Calculated properties

- tetragonal Zr5CaBa4O15 (space group I-42m): r²SCAN electrons per atom (filled shells, Ba 5p) 5.9, band centre from the valence band top (filled shells, Ba 5p) -10.43 eV, electrons per atom (filled shells, Zr 4d) 1.8, band centre from the valence band top (filled shells, Zr 4d) -2.70 eV, electrons per atom (filled shells, O 2p) 5.1, band centre from the valence band top (filled shells, O 2p) -1.65 eV
- hexagonal In3Ir2Sc3 (space group P-62m): r²SCAN electrons per atom (filled shells, In 5p) 2.3, band centre from the Fermi level (filled shells, In 5p) -2.88 eV
- BaMnAsF (space group P4/nmm): r²SCAN electrons per atom (filled shells, As 4p) 4.6, band centre from the valence band top (filled shells, As 4p) -2.27 eV, electrons per atom (filled shells, F 2p) 5.7, band centre from the valence band top (filled shells, F 2p) -5.68 eV
- CoInSn (space group Fddd): r²SCAN electrons per atom (filled shells, Co 3d) 8.0, band centre from the Fermi level (filled shells, Co 3d) -1.71 eV, electrons per atom (filled shells, In 5s) 1.2, band centre from the Fermi level (filled shells, In 5s) -5.54 eV, electrons per atom (filled shells, In 5p) 2.1, band centre from the Fermi level (filled shells, In 5p) -4.04 eV
- hexagonal Lu2NS (space group P63/mmc): r²SCAN electrons per atom (filled shells, Lu 5d) 1.7, band centre from the Fermi level (filled shells, Lu 5d) -3.89 eV, electrons per atom (filled shells, Lu 4f) 14, band centre from the Fermi level (filled shells, Lu 4f) -5.26 eV, electrons per atom (filled shells, N 2p) 4.1, band centre from the Fermi level (filled shells, N 2p) -4.46 eV
- orthorhombic Ga5Ca (space group Immm): r²SCAN electrons per atom (filled shells, Ga 4s) 1.2, band centre from the Fermi level (filled shells, Ga 4s) -6.03 eV, electrons per atom (filled shells, Ga 4p) 2.1, band centre from the Fermi level (filled shells, Ga 4p) -3.59 eV
- ScGa (space group P4/mmm): r²SCAN electrons per atom (filled shells, Sc 3d) 1.9, band centre from the Fermi level (filled shells, Sc 3d) -1.88 eV, electrons per atom (filled shells, Ga 4s) 1.2, band centre from the Fermi level (filled shells, Ga 4s) -6.65 eV, electrons per atom (filled shells, Ga 4p) 2.4, band centre from the Fermi level (filled shells, Ga 4p) -2.65 eV
- Ca2Ni3CuGa4 (space group P-4m2): r²SCAN electrons per atom (filled shells, Ni 3d) 8.9, band centre from the Fermi level (filled shells, Ni 3d) -1.82 eV, electrons per atom (filled shells, Cu 3d) 9.7, band centre from the Fermi level (filled shells, Cu 3d) -3.49 eV, electrons per atom (filled shells, Ga 4s) 1.4, band centre from the Fermi level (filled shells, Ga 4s) -6.59 eV
- rhombohedral Rh3RbCs2F12 (space group R-3m): r²SCAN electrons per atom (filled shells, F 2p) 5.6, band centre from the valence band top (filled shells, F 2p) -4.31 eV
- Sr2Pt4Ga3P (space group P-4m2): r²SCAN electrons per atom (filled shells, P 3p) 3.7, band centre from the Fermi level (filled shells, P 3p) -4.17 eV
- Y8CoZn2 (space group C2/m): r²SCAN electrons per atom (filled shells, Y 4d) 2.2, band centre from the Fermi level (filled shells, Y 4d) -1.27 eV, electrons per atom (filled shells, Co 3d) 7.8, band centre from the Fermi level (filled shells, Co 3d) -1.96 eV, electrons per atom (filled shells, Zn 3d) 9.9, band centre from the Fermi level (filled shells, Zn 3d) -7.23 eV
- triclinic C15H18O4S (space group P-1): r²SCAN+rVV10 electrons per atom (filled shells, S 3p) 1.8, band centre from the valence band top (filled shells, S 3p) -6.63 eV
- orthorhombic SnCo2La2 (space group Cmmm): r²SCAN electrons per atom (filled shells, La 5d) 2.3, band centre from the Fermi level (filled shells, La 5d) -2.01 eV, electrons per atom (filled shells, La 4f) 0.2, band centre from the Fermi level (filled shells, La 4f) -1.31 eV, electrons per atom (filled shells, Co 3d) 7.8, band centre from the Fermi level (filled shells, Co 3d) -2.15 eV
- orthorhombic ScFeBa2O5 (space group Cmc21): r²SCAN+U electrons per atom (filled shells, O 2p) 5.2, band centre from the valence band top (filled shells, O 2p) -1.56 eV
- hexagonal Hf6Si2P (space group P-62m): r²SCAN electrons per atom (filled shells, Hf 5d) 3.2, band centre from the Fermi level (filled shells, Hf 5d) -2.19 eV, electrons per atom (filled shells, Si 3p) 3.0, band centre from the Fermi level (filled shells, Si 3p) -3.13 eV, electrons per atom (filled shells, P 3p) 3.6, band centre from the Fermi level (filled shells, P 3p) -4.79 eV
- rhombohedral CuNi8Sc3 (space group R3m): r²SCAN electrons per atom (filled shells, Sc 3d) 2.0, band centre from the Fermi level (filled shells, Sc 3d) -2.40 eV, electrons per atom (filled shells, Ni 3d) 8.9, band centre from the Fermi level (filled shells, Ni 3d) -2.01 eV, electrons per atom (filled shells, Cu 3d) 9.7, band centre from the Fermi level (filled shells, Cu 3d) -2.72 eV
- tetragonal Ga3IrSr (space group I4mm): r²SCAN electrons per atom (filled shells, Ir 5d) 8.2, band centre from the Fermi level (filled shells, Ir 5d) -2.52 eV, electrons per atom (filled shells, Ga 4s) 1.2, band centre from the Fermi level (filled shells, Ga 4s) -6.33 eV, electrons per atom (filled shells, Ga 4p) 2.2, band centre from the Fermi level (filled shells, Ga 4p) -3.07 eV
- monoclinic TiGe2F8 (space group C2/m): r²SCAN+U+rVV10 electrons per atom (filled shells, Ti 3d) 1.7, band centre from the valence band top (filled shells, Ti 3d) -5.00 eV, electrons per atom (filled shells, Ge 4s) 1.7, band centre from the valence band top (filled shells, Ge 4s) -3.60 eV, electrons per atom (filled shells, Ge 4p) 0.9, band centre from the valence band top (filled shells, Ge 4p) -3.71 eV
- tetragonal AgCuMg6 (space group I4/mmm): r²SCAN electrons per atom (filled shells, Cu 3d) 9.9, band centre from the Fermi level (filled shells, Cu 3d) -3.17 eV, electrons per atom (filled shells, Ag 4d) 9.9, band centre from the Fermi level (filled shells, Ag 4d) -5.73 eV
- rhombohedral Ca5Ba3 (space group R-3m): r²SCAN electrons per atom (filled shells, Ba 5p) 6.0, band centre from the Fermi level (filled shells, Ba 5p) -14.47 eV
- rhombohedral Nb3Ga2S6 (space group R32): r²SCAN+rVV10 electrons per atom (filled shells, Ga 4s) 1.7, band centre from the Fermi level (filled shells, Ga 4s) -3.90 eV, electrons per atom (filled shells, Ga 4p) 1.2, electrons per atom (filled shells, Nb 4d) 4.1, electrons per atom (filled shells, S 3p) 4.4, band centre from the Fermi level (filled shells, S 3p) -3.71 eV
- monoclinic PdSc3Si3 (space group C2/m): r²SCAN electrons per atom (filled shells, Sc 3d) 1.9, band centre from the Fermi level (filled shells, Sc 3d) -1.92 eV, electrons per atom (filled shells, Pd 4d) 9.2, band centre from the Fermi level (filled shells, Pd 4d) -4.19 eV, electrons per atom (filled shells, Si 3p) 3.2, band centre from the Fermi level (filled shells, Si 3p) -3.22 eV
- Ca2Pt3Al4Ge (space group P-4m2): r²SCAN electrons per atom (filled shells, Pt 5d) 9.2, band centre from the Fermi level (filled shells, Pt 5d) -3.87 eV, electrons per atom (filled shells, Al 3p) 2.3, band centre from the Fermi level (filled shells, Al 3p) -3.57 eV, electrons per atom (filled shells, Ge 4s) 1.4, band centre from the Fermi level (filled shells, Ge 4s) -8.83 eV
- monoclinic C5H5CoN2S2 (space group P21/c): r²SCAN+rVV10 electrons per atom (filled shells, H 1s) 0.7, band centre from the valence band top (filled shells, H 1s) -6.55 eV, electrons per atom (filled shells, S 3p) 3.4, band centre from the valence band top (filled shells, S 3p) -3.41 eV